Simulation summary

compound, symmetry, functional, result
rhodium cobalt phosphide (RhCoP), No. 129, r2SCAN meta-GGA, cell volume V 70.51 Å³; number of atoms in the cell 6
intermetallic IrPd5, No. 38, GGA-PBEsol, cell volume V (12 atoms) 173.7 Å³
intermetallic Ti2Ni5Pd, No. 139, GGA-PBEsol, cell volume V 189.8 Å³; number of atoms in the cell 16
Ca4N2ClI, No. 166, PET-OMAD-S (machine-learned potential), "cell volume V (hexagonal axes, 24 atoms) 485.2 Å³"
barium strontium bismuth fluoride (BaSrBiF2), No. 107, r2SCAN+rVV10, cell volume V (10 atoms) 254.4 Å³
Cu3AgBr4Cl4, No. 12, rVV10, cell volume V (24 atoms) 588.2 Å³; volume per atom 24.51 Å³
V4GeC2Sb, No. 187, r2SCAN meta-GGA, cell volume V (8 atoms) 101.4 Å³
Ga2S2Se, No. 9, r2SCAN meta-GGA, cell volume V 466.1 Å³; number of atoms in the cell 20
intermetallic Ta3Li2, No. 139, HSE06 hybrid DFT, cell volume V 174.3 Å³; number of atoms in the cell 10
fluorite-type PtGa2, Fm-3m, r2SCAN meta-GGA, cell volume V 209.1 Å³; number of formula units Z 4; volume per atom 17.43 Å³
barium platinum germanide (Ba2PtGe), No. 11, r2SCAN meta-GGA, cell volume V (8 atoms) 254.4 Å³
cobalt nickel silicide (CoNi2Si6), No. 65, DFT-LDA, cell volume V (Z = 4) 450.9 Å³
intermetallic Ag5Cu, No. 164, optPBE-vdW, cell volume V (Z = 1) 102.8 Å³
thallium neptunium fluoride (Tl2NpF6), No. 63, r2SCAN meta-GGA, cell volume V 626.8 Å³; number of formula units Z 4; volume per atom 17.41 Å³
TiRuPtAl, I-4m2, GGA-PBEsol, cell volume V 113.4 Å³; number of atoms in the cell 8
Hf2NbMoN4, P3m1, PET-OMat-S (machine-learned potential), cell volume V (Z = 1) 91.03 Å³
nickel silicide (Ni5Si3), No. 108, r2SCAN meta-GGA, cell volume V (32 atoms) 362.2 Å³; volume per atom 11.32 Å³
calcium palladium phosphide (CaPd4P2), No. 136, MACE-MPA-0 (machine-learned potential), cell volume V (Z = 2) 226.7 Å³
palladium silver sulfide (Pd5AgS), No. 123, r2SCAN meta-GGA, cell volume V (7 atoms) 108.4 Å³
Au (gold), No. 229, rSCAN, cell volume V 35.60 Å³; number of atoms in the cell 2; volume per atom 17.80 Å³
AlN, Fm-3m, MACE-MPA-0 (machine-learned potential), cell volume V (Z = 4) 66.25 Å³
Ga2CO, No. 156, MACE-MPA-0 (machine-learned potential), cell volume V 50.74 Å³; number of formula units Z 1
ThP2O7, P212121, r2SCAN meta-GGA, cell volume V 696.4 Å³; number of atoms in the cell 40; volume per atom 17.41 Å³
VRh2Ir, Ama2, r2SCAN meta-GGA, cell volume V 216.5 Å³; number of formula units Z 4
Pb2SeTe, R-3m, GGA-PBEsol, cell volume V (hexagonal axes) 368.6 Å³; number of formula units Z 3; volume per atom 30.72 Å³
dysprosium zinc carbide (Dy3ZnC), No. 221, r2SCAN+rVV10, cell volume V (Z = 1) 114.0 Å³; volume per atom 22.81 Å³
intermetallic CeGa, No. 63, PBEsol+D3(BJ), cell volume V (8 atoms) 180.9 Å³
yttrium lutetium oxide (Y2Lu2O), No. 123, BEEF-vdW, cell volume V (Z = 1) 118.2 Å³; volume per atom 23.64 Å³
intermetallic TaMoRuPt, No. 40, r2SCAN+SOC, cell volume V 249.4 Å³; number of formula units Z 4
ZnNi2ZrO5, Pc, r2SCAN+U, cell volume V 761.0 Å³; number of atoms in the cell 72
Mg3GaH, Pm-3m, r2SCAN meta-GGA, cell volume V (5 atoms) 80.15 Å³
Ba2SrAg3Cu3Si3Te12, P1, r2SCAN meta-GGA, cell volume V 756.5 Å³; number of atoms in the cell 24